First-principles data

Co2Pt5Ni3 [C2/m] by EAM (force field) → unit cell volume (20 atoms) 254.5 Å³
V2O3(SeO4)2 [C2/c] by r²SCAN → cell volume 782.4 Å³, number of formula units Z 4
NiNbS2 [P6_3mc] by r²SCAN → unit cell volume 125.5 Å³, number of atoms in the cell 8
HfZrTiS6 [P312] by BEEF-vdW → volume of the conventional unit cell 209.9 Å³, number of atoms in the cell 9
Hf2NbO6Br [P1] by r²SCAN+rVV10 → cell volume V (20 atoms) 305.4 Å³, volume per atom 15.27 Å³
NbReS2Te2 [P-6m2] by PBE+D3(BJ) → unit cell volume (Z = 1) 126.4 Å³
orthorhombic EuF3 by optB86b-vdW → unit cell volume 205.1 Å³, number of formula units Z 4, volume per atom 12.82 Å³
skutterudite RhSb3 by HSEsol → unit cell volume 773.4 Å³, number of atoms in the cell 32
HfSnSiGeO8 [Cmm2] by GGA-PBEsol → volume of the unit cell 250.5 Å³, number of formula units Z 2
SrCdAsI [R-3m] by r²SCAN+D3(BJ) → cell volume (hexagonal axes) 774.1 Å³, number of atoms in the cell 24
Sr3LaWN5 [P2/c] by r²SCAN → volume of the unit cell (40 atoms) 721.6 Å³
Ti3RhPt2 [P4/mmm] by GGA-PBEsol → unit-cell volume 88.83 Å³, number of atoms in the cell 6
Mg2Pb2SeTe3 [P-4m2] by LDA → volume of the unit cell 293.6 Å³, number of formula units Z 1, volume per atom 36.70 Å³
Lu3In [P6_3/mmc] by r²SCAN → unit cell volume 211.0 Å³, number of atoms in the cell 8
BiSbO2S [P2_1/m] by r²SCAN+D4 → conventional cell volume 200.0 Å³, number of formula units Z 2, volume per atom 20.00 Å³
ZnAl2SeTe3 [P1] by LDA → volume of the unit cell 193.8 Å³, number of atoms in the cell 7, volume per atom 27.69 Å³